| formula | symmetry | functional | result |
|---|---|---|---|
| monoclinic PdAuAg2Si6 | P2 | r2SCAN | volume of the conventional unit cell (Z = 1) 168.9 Å³ |
| hexagonal CuAgSi | P63/mmc | r2SCAN | cell volume V (6 atoms) 88.26 Å³ |
| orthorhombic Ca3Pt2P3 | Cmcm | r2SCAN | conventional cell volume (Z = 4) 648.6 Å³ |
| tetragonal Rh2PdSi | P4/mmm | r2SCAN | volume of the conventional unit cell (Z = 1) 54.24 Å³ |
| orthorhombic Sc2RhPd | Immm | PET-MAD-S 1.6 (machine-learned potential) | unit cell volume (Z = 2) 137.3 Å³ |
| orthorhombic Mg2V2CrO8 | Cmce | PBE+U | unit cell volume (52 atoms) 607.4 Å³; volume per atom 11.68 Å³ |
| Ru3Si2 | P-6m2 | PET-OMat-S (machine-learned potential) | unit cell volume 74.18 Å³; number of atoms in the cell 5; volume per atom 14.84 Å³ |
| TaNbCu2Si4 | P4mm | r2SCAN+SOC | unit cell volume 111.3 Å³; number of formula units Z 1 |